AgAuIn (I4mm, no. 107)
functional: DFT (r2SCAN)
electric field gradient Vzz at Ag: -4.35 ×10²¹ V/m²
quadrupole asymmetry parameter for silver: 0.00
electric field gradient Vzz at In: -9.16 ×10²¹ V/m²
quadrupole asymmetry parameter for indium: 0.00
magnitude of CQ(In): 171 MHz
highest ν_NQR(In): 28.5 MHz

Mg2CuIn2 (Ibam, no. 72)
functional: DFT (r2SCAN)
Cu-3d N(EF) per eV per Cu atom: 0.070
In-5s N(EF) per eV per In atom: 0.13
In-5p N(EF) per eV per In atom: 0.54

CoBi2O6 (P-31m, no. 162), uniaxial strain ∥ [0001]: +0.8%
functional: LDA+U
computed band gap Eg: 0.0 eV

PbTa3(PO4)6 (R3, no. 146)
functional: DFT (r2SCAN)
depth of the other spin channel's band edge below the valence band maximum: 1.86 eV
absolute difference between majority- and minority-spin CBM energies: 1.95 eV